Computed values

| Formula | Symmetry | System | Functional | Remark | Result |
|---|---|---|---|---|---|
| MgSn | Pmmn | - | r²SCAN | - | reflectance (450 nm) 76 %; reflectance (550 nm) 74 %; reflectance (633 nm) 69 %; reflectance (650 nm) 68 % |
| AsMn₃Te₄ | I4̄2m | - | PET-OMat-S (machine-learned potential) | not the ground state | formation energy 0.05 eV per atom |
| In2S5 | C2/m | - | r²SCAN+rVV10 | - | barrier to sliding 4.07 meV/Å²; barrier to sliding, at the harder gap if there are two 4.07 meV/Å² |
| AsFO₄Sn | C2/m | - | SevenNet-0 (machine-learned potential) | - | formation energy -1.54 eV per atom |
| CrNdS₃ | Pnma | evaluated at temperature T = 600 K | r²SCAN | - | lattice thermal conductivity 2.5 W/(m K); isotopically pure lattice thermal conductivity 2.5 W/(m K); lattice thermal conductivity in 100 nm grains 2.0 W/(m K); lattice thermal diffusivity 1.2 mm²/s; isochoric heat capacity 2.10 MJ/(m³ K); heat capacity weighted anharmonic linewidth percent of frequency 2.3 |
| InMoO₃ | P4/nmm | - | r²SCAN | - | largest atomic moment 0.35 μB; magnetisation 0.00 T; lead of parallel spins over the best other order -14 meV per magnetic atom |
| Ga₄Pr₉ | I4/m | - | r²SCAN | - | states at the Fermi level 0.81 per eV per atom |
| EuGdCuO4 | I4mm | - | r²SCAN | - | hole mass (in the ab plane) 0.52 m_e |
| rubidium tungstate | C2/m | - | r²SCAN | - | electrons per atom (filled shells, Rb 4p) 6.0; band centre from the valence band top (filled shells, Rb 4p) -8.33 eV; electrons per atom (filled shells, W 5d) 3.2; band centre from the valence band top (filled shells, W 5d) -2.93 eV; electrons per atom (filled shells, O 2p) 4.9; band centre from the valence band top (filled shells, O 2p) -1.41 eV |
| CoRu₃ | Pmm2 | - | MACE-MPA-0 (machine-learned potential) | - | volume 13.2 Å³ per atom |
| Na3Tl3MgI8 | R-3m | - | r²SCAN+rVV10 | - | volume 38.6 Å³ per atom |
| BaPtSb | P6̄m2 | - | r²SCAN+rVV10 | - | states at Fermi level with spin-orbit coupling 0.68 per eV per atom |